First-principles data

Crystal & Space group & Theory & Remark & Result \\
\hline
rhombohedral tin germanide SnGe$_3$ & R3m & PET-OMat-S (machine-learned potential) & - & unit cell volume (hexagonal axes) 324.9 Å³; number of formula units Z 3 \\
monoclinic CdCu$_2$GeSeTe$_3$ & Cm & HSE06 & - & unit cell volume 439.2 Å³; number of atoms in the cell 16 \\
monoclinic silver copper tin selenide AgCuSnSe$_3$ & Cm & PBE+D3 & - & unit cell volume 305.4 Å³; number of formula units Z 2; volume per atom 25.45 Å³ \\
tetragonal zinc tin antimonide & I-42d & LDA & - & unit-cell volume 485.3 Å³; number of atoms in the cell 16 \\
tetragonal tin ditelluride & P4$_2$/nmc & LDA & doubtful: it relaxed to a cell whose proportions differ from the given one's by over 8% & unit cell volume 202.9 Å³; number of formula units Z 2 \\
Sr2Ca2Zn2P2BiSb & Cm & optB88-vdW & - & unit cell volume (20 atoms) 546.4 Å³; volume per atom 27.32 Å³ \\
hexagonal Cu$_3$FeGa$_2$O$_9$Rh$_2$ & P-6m2 & r2SCAN+U & - & unit cell volume 192.3 Å³; number of formula units Z 1; volume per atom 11.31 Å³ \\
orthorhombic Fe$_{48}$ZnSn$_{15}$ intermetallic & Fmm2 & r2SCAN & - & volume of the unit cell (Z = 4) 3597 Å³ \\